Simulation summary

monoclinic TiZr2C2 (C2/m), (010) surface plane, film thickness 4.7 Å by PBEsol → surface energy 1.86 J/m²
sphalerite-type cadmium selenide, (211) surface plane by r2SCAN+rVV10 → surface energy 0.61 J/m²
tetragonal CoMn3 (I4/mmm), (114) surface plane, CoMn3-terminated, with CoMn3 beneath by r2SCAN → surface energy 1.97 J/m²
orthorhombic GaScHo (Pnma), (112) surface plane by r2SCAN → surface energy 1.25 J/m²
orthorhombic Gd2Ti2O7 (gadolinium titanate) (Cmc21), (010) surface plane, O-terminated, with Gd beneath by r2SCAN → surface energy 0.73 J/m²
Sr2Pd2Sb (C2/c), (021) surface by r2SCAN → surface energy 0.77 J/m²
Ba2Bi2S5 (C2/m), (100) surface, 11.8 Å film by MACE-MPA-0 (machine-learned potential) → surface energy 0.22 J/m²
TaNb2Al9 (C2/m), (100) surface, 12.8 Å film by LDA (remark: doubtful: it includes the strain energy of another functional's geometry) → surface energy 2.58 J/m²
orthorhombic CuNi3Dy3 (Cmcm), (001) surface plane, ISPIN = 1 by r2SCAN → surface energy 1.36 J/m²
monoclinic Sn2Cd2As3P (C2), (101) surface plane by r2SCAN → surface energy 0.61 J/m²
TaOsIr (Pnma), (103) surface by r2SCAN → surface energy 2.79 J/m²
orthorhombic Al6Ni5Pt (Cmmm), (010) surface plane, film thickness 12.3 Å by EAM (force field) → surface energy 1.03 J/m²